{"formula": "SrMgIn2", "sg": "Fm-3m", "xc": "TPSS", "unit-cell volume [Å³]": 438.8, "number of atoms in the cell": 16}
{"formula": "alpha-magnesium sesquicarbide", "xc": "MACE-MPA-0 (machine-learned potential)", "unit-cell volume (10 atoms) [Å³]": 128.0}